Within DFT (r2SCAN), PtRhTi (P63/mmc, No. 194) is found to have an elastic constant C11 of 356 GPa, an elastic constant C12 of 215 GPa, an elastic constant C13 of 146 GPa, an elastic constant C33 of 387 GPa and an elastic constant C44 of 34.1 GPa.
Within r2SCAN+rVV10, Ra3Mg2As4 (C2/m) is found to have a formation energy from the elements of -1.11 eV per atom.
Within DFT (r2SCAN), K2Be3SiAs4 (C222) is found to have a bulk modulus B0 of 41 GPa.
Fe(N2H5)2(SO4)2 (P-1) was studied in r2SCAN+U+rVV10, where its D_calc equals 2.44 g/cm³.